DFT results

| crystal | space group | system | theory | remark | result |
|---|---|---|---|---|---|
| NaYbSe2 | P63/mmc, #194 | - | HSE06 | - | theoretical minimum direct band gap 1.61 eV |
| Mn11CoP23N | P1 | - | r2SCAN | - | shear modulus μ 109 GPa; Young's modulus of elasticity 246 GPa |
| Cs2PbTe2 | Ibam | +2.4% biaxial strain in the (001) plane | HSE06 | - | longest center-to-vertex distance in the Te coordination polyhedron 3.165 Å; strain perpendicular to the (001) plane -1.610 % |
| InGaB4As6 | Cm, #8 | -2% strain applied along the [001] axis | HSE06 | - | theoretical band gap 0.77 eV |
| 4H-SiC–a-Si0.7Hf0.3O1.71N0.19 interface | - | - | dielectric-dependent PBE0 | a learned potential made the glass | theoretical gate dielectric bandgap 7.59 eV |
| Al0.5625Ga0.4375P/AlP on GaP(001) | - | - | HSE06 + spin-orbit coupling | - | Ec(second layer) - Ec(first layer) -0.269 eV; Ev(first layer) - Ev(second layer) 0.262 eV; theoretical energy gap of the first layer 2.211 eV; theoretical energy gap of the second layer 2.204 eV |
| Y3AlO6 | R-3, #148 | - | r2SCAN | - | cv at 298 K 0.495 kJ/(kg K) |
| Sc5C3As | Cmcm, #63 | - | r2SCAN | - | energy relative to competing phases 18 meV/atom; total DOS at the Fermi energy 0.17 per eV per atom |
| WNi2Al3 | P4/mmm, #123 | - | optB88-vdW | - | theoretical band gap 0.00 eV |
| Ti6N5 | C2/m, #12 | - | r2SCAN | - | elastic constant C11 451 GPa; elastic constant C12 143 GPa; elastic constant C13 142 GPa; elastic constant C22 457 GPa; elastic constant C23 144 GPa; elastic constant C33 458 GPa |
| YNiIr2Al4 | R-3m | - | r2SCAN | - | 4d-projected electron count per Y site in the occupied bands 2.1; EF-referenced center of mass of the occupied Y 4d partial DOS -2.02 eV; 3d-projected electron count per Ni site in the occupied bands 8.9; EF-referenced center of mass of the occupied Ni 3d partial DOS -2.58 eV; 5d-projected electron count per Ir site in the occupied bands 8.2; EF-referenced center of mass of the occupied Ir 5d partial DOS -3.42 eV |
| yavapaiite-type BaGe(PO4)2 | - | - | r2SCAN | - | pressure derivative of the band gap 79.8 meV/GPa; theoretical derivative of the band gap with respect to ln V -5.60 eV; theoretical logarithmic volume derivative of the minimum direct bandgap -5.98 eV; bulk modulus (K) 70.2 GPa |
| La4BiAs3 | Pmmm | - | r2SCAN+rVV10 | - | mean La Bader volume 23.6 Å^3; mean Bi Bader volume 43.1 Å^3; mean As Bader volume 37.2 Å^3 |
| C12H12F6N4Si | P-1, #2 | - | r2SCAN+rVV10 | - | energy above the convex hull 191 meV/atom; E_coh 5.01 eV per atom; volumetric mass density 1.89 g/cm³ |
| MnInAl2 | I4/mmm, #139 | - | r2SCAN | - | electronic density of states near the Fermi level (within about 0.2 eV) 0.441 states/eV per atom; average band velocity magnitude at EF 5.869 10⁵ m/s; spin polarisation in the vicinity of the Fermi level -1.57 %; highest spin magnetic moment among all atomic sites 3.174 μB |
| C2H3ClOS | Pnma, #62 | - | r2SCAN+rVV10 | - | unsigned quadrupole coupling constant (QCC) of S 33.0 MHz; highest-frequency S NQR line 18.8 MHz; EFG tensor eigenvalue Vzz for Cl 31.2 ×10²¹ V/m²; EFG asymmetry (Cl) 0.16; unsigned quadrupole coupling constant (QCC) of Cl 61.7 MHz; highest-frequency Cl NQR line 31.0 MHz |